A dilute Zr solute in Cu2HgSnS4 (I-42m) was studied in DFT-r2SCAN (remark: it replaces Sn), where its dissolution energy at saturation equals 0.97 eV and its solute misfit volume equals 0.0 Å³ per solute atom. La in dilute solid solution in C54 titanium disilicide (No. 70) was studied in DFT-r2SCAN (remark: it replaces Ti), where its dissolution energy at saturation equals 5.33 eV and its solute misfit volume equals 26.0 Å³ per solute atom. A dilute Cu solute in orthorhombic PdSe2 (Pbca) was studied in r2SCAN+rVV10 (remark: it replaces Pd), where its dissolution energy at saturation equals 0.29 eV, its solute misfit volume equals -1.8 Å³ per solute atom and its μ$_{solute}$ equals 0.2 μ_B. Mn in dilute solid solution in D019 WCo$_{3}$ (No. 194) was studied in DFT-r2SCAN (remark: it replaces Co), where its dissolution energy at saturation equals 0.75 eV, its solute misfit volume equals 3.1 Å³ per solute atom and its μ$_{solute}$ equals 2.9 μ_B. Within DFT-r2SCAN, Ir in dilute solid solution in MoB-type tungsten monoboride (remark: it replaces W) is found to have a dissolution energy at saturation of 1.59 eV and a solute misfit volume of 0.3 Å³ per solute atom. A dilute Cu solute in La3Ir3O11 (Pn-3) was studied in DFT-r2SCAN (remark: it replaces Ir), where its dissolution energy at saturation equals 0.83 eV, its solute misfit volume equals -2.5 Å³ per solute atom and its μ$_{solute}$ equals 0.6 μ_B. Within r2SCAN+rVV10, Ba in dilute solid solution in rhombohedral In$_{3}$Te$_{4}$ (No. 166) (remark: it replaces In) is found to have a dissolution energy at saturation of 1.68 eV and a solute misfit volume of 20.4 Å³ per solute atom. Within DFT-r2SCAN, a dilute Sc solute on W's site in W2C (Pbcn) is found to have a dissolution energy at saturation of -0.30 eV and a solute misfit volume of 2.9 Å³ per solute atom.